compound; symmetry; theory; remark; total spin moment per formula unit [μB]
Na5YO4; Immm; DFT-r2SCAN; -; 0.00
neodymium nickel silicide NdNi₂Si₂; I4/mmm, no. 139; DFT-r2SCAN; 4f moments left out; 0.00
lithium manganese iron fluoride Li₃MnFe₂F₁₂; P2₁/c, no. 14; r2SCAN+U; the magnetic order is undecided; 4.00
KNaF2; P4/nmm; r2SCAN0; -; 0.00
cubic TlMnCl₃; -; SCAN; in its own antiferromagnetic order; 0.00
rubidium titanium oxide Rb₂Ti₂O₅; C2/m, no. 12; DFT-r2SCAN; -; 0.00
Mo-Ni compound MoNi; P4/mmm, no. 123; DFT-PBEsol; -; 0.05
N1 O1 Ta1; I4₁md, no. 109; r2SCAN+rVV10; -; 0.00
lithium manganese oxide LiMnO₂; P2₁/c, no. 14; r2SCAN+U+rVV10; -; 0.00
lead gadolinium vanadium oxide PbGdV₂O₅; P4/mmm, no. 123; DFT-PBEsol; "doubtful; another spin order may be lower"; 4.54
Ni-Zn-Ga compound Ni₄ZnGa₃; Cmmm, no. 65; DFT-r2SCAN; -; 0.00
Ge2 Sb1 Sc3 Te8; C2/m, no. 12; DFT-r2SCAN; -; 0.00
Mn-Co-Al compound MnCo₃Al₄; P4/mmm, no. 123; DFT-r2SCAN; -; 1.38
kawazulite (Bi₂Te₂Se); -; rev-vdW-DF2; -; 0.00
Ba2 H3 N1 O6; P6̄2m, no. 189; DFT-HSE06; -; 0.00
CuZn23O24; Cmmm; r2SCANh; the magnetic order is undecided; 1.00
In4V3ReO14; R-3m; r2SCAN+U; -; 0.00
magnesium cadmium copper oxide MgCd₂Cu₂O₅; Cm, no. 8; DFT-HSE06; not the ground state; 2.0
iron cobalt boride FeCo₃B₂; Fmm2, no. 42; SOGGA; -; 5.45
CoPdCu2In; P3m1; SCAN; not the ground state; 1.86
Br3 Cl3 Ta1 Tl1; R3m, no. 160; r2SCAN+rVV10; -; 0.00
Fe-Ni compound Fe₂Ni₇; P3̄1m, no. 162; PBEsol+SOC; -; 9.54
cobalt silicide CoSi₉; R3̄m, no. 166; DFT-r2SCAN; -; 0.00
titanium iridium germanide TiIrGe; Ima2, no. 46; DFT-r2SCAN; the magnetic order is undecided; 0.50